Computed values

Calculations on BaBeS2 (space group Ama2) with r2SCAN meta-GGA yield a distance to the next valence band of 0.36 eV. Calculations on ZnSrBr<sub>4</sub> (space group #88) with r2SCAN+rVV10 yield a distance to the next valence band of 0.00 eV. With r2SCAN+rVV10, we obtain for In<sub>2</sub>CaAs<sub>2</sub> (space group #194) a distance to the next valence band of 0.85 eV. With r2SCAN+rVV10, we obtain for ThP<sub>2</sub>O<sub>6</sub>F<sub>2</sub> (space group #164) a distance to the next valence band of 0.44 eV. With r2SCAN meta-GGA, we obtain for Bi<sub>2</sub>Se<sub>3</sub>O<sub>10</sub> (space group #15) a distance to the next valence band of 0.00 eV. Calculations on MoMgCa<sub>2</sub>O<sub>6</sub> (space group #12) with r2SCAN meta-GGA yield a distance to the next valence band of 0.10 eV. With r2SCAN meta-GGA, we obtain for Na4CdZnSi4O12 (space group C2) a distance to the next valence band of 0.00 eV. With r2SCAN meta-GGA, we obtain for RbHgIrF6 (space group P312) a distance to the next valence band of 0.00 eV. Calculations on Tl<sub>2</sub>GeCl<sub>2</sub>F<sub>4</sub> (space group #12) with r2SCAN+rVV10 yield a distance to the next valence band of 0.34 eV. With r2SCAN+rVV10, we obtain for TlCsGeOS<sub>2</sub> (space group #12) a distance to the next valence band of 0.03 eV. With r2SCAN+rVV10, we obtain for SnAu<sub>2</sub>BaSeS<sub>3</sub> (space group #1) a distance to the next valence band of 1.25 eV. Calculations on AlRb<sub>2</sub>CsAs<sub>2</sub> (space group #72) with r2SCAN+rVV10 yield a distance to the next valence band of 0.25 eV. With r2SCAN+rVV10, we obtain for C<sub>20</sub>H<sub>15</sub>N<sub>3</sub>O (space group #2) a distance to the next valence band of 0.00 eV. With r2SCAN+rVV10, we obtain for FrAtCl<sub>2</sub> (space group #166) a distance to the next valence band of 0.26 eV. With r2SCAN+rVV10, we obtain for TeS7Br2 (space group Pnma) a distance to the next valence band of 0.00 eV. Calculations on RbBiGeO4 (space group P21/m) with r2SCAN meta-GGA yield a distance to the next valence band of 0.03 eV.